{"formula": "tetragonal Pb4SbSe2Br", "sg": "I4/mmm, tetragonal", "xc": "PET-OMAD-S (machine-learned potential)", "conventional cell volume [Å³]": 484.0, "number of atoms in the cell": 16}
{"formula": "Zr15Co13Bi15", "sg": "R3m", "xc": "r2SCAN", "conventional cell volume (hexagonal axes, 129 atoms) [Å³]": 2638}
{"formula": "rhombohedral AuTaN2", "sg": "R-3m, rhombohedral", "xc": "PBE", "conventional cell volume (hexagonal axes, Z = 3) [Å³]": 162.9}
{"formula": "monoclinic Sc6Se3Te2O", "sg": "C2/m, monoclinic", "xc": "SevenNet-l3i5 (machine-learned potential)", "conventional cell volume [Å³]": 487.0, "number of atoms in the cell": 24, "volume per atom [Å³]": 20.29}
{"formula": "rhombohedral Rb11Ag3O5", "sg": "R3m, rhombohedral", "xc": "r²SCAN+rVV10", "conventional cell volume (hexagonal axes) [Å³]": 1480, "number of formula units Z": 3, "volume per atom [Å³]": 25.97}
{"formula": "SiS2-type BeCl2", "xc": "r²SCAN+D3(BJ)", "conventional cell volume (Z = 4) [Å³]": 259.3}
{"formula": "In2BrI", "sg": "Cm", "xc": "PET-OMAD-S (machine-learned potential)", "conventional cell volume [Å³]": 781.4, "number of formula units Z": 6, "volume per atom [Å³]": 32.56}
{"formula": "wurtzite CdS", "xc": "PBE", "conventional cell volume [Å³]": 104.3, "number of atoms in the cell": 4}